DFT results

| crystal | symmetry | theory | remark | result |
|---|---|---|---|---|
| Gd1 Pd1 Si3 | No. 10 | r2SCAN+rVV10 | - | unit cell volume 179.0 Å³; number of formula units Z 2 |
| Mn2 Se4 Ta1 | No. 2 | r2SCAN meta-GGA | - | unit cell volume (Z = 2) 296.7 Å³ |
| FeZn5 | R32 | DFT (PBEsol) | not the ground state | unit cell volume (hexagonal axes, 18 atoms) 233.6 Å³ |
| Cd1 O14 Pb3 Ta4 | No. 166 | DFT (PBEsol) | - | unit cell volume (hexagonal axes) 899.4 Å³; number of formula units Z 3 |
| Nb3 S2 Te4 | No. 12 | r2SCAN+rVV10 | - | unit cell volume 446.2 Å³; number of formula units Z 2; volume per atom 24.79 Å³ |
| Ba3Lu4O9 | R3 | r2SCAN meta-GGA | - | unit cell volume (hexagonal axes) 775.0 Å³; number of formula units Z 3 |
| Ta8W2Al5 | Cmmm | DFT (PBE) | - | unit cell volume 504.6 Å³; number of formula units Z 2 |
| Al4CoRu3 | Im-3m | r2SCAN meta-GGA | - | unit cell volume (Z = 2) 205.6 Å³; volume per atom 12.85 Å³ |